Calculated properties

- zinc-blende SiGe: PET-OMAD-S (machine-learned potential) unit-cell volume 169.6 Å³, number of formula units Z 4, volume per atom 21.20 Å³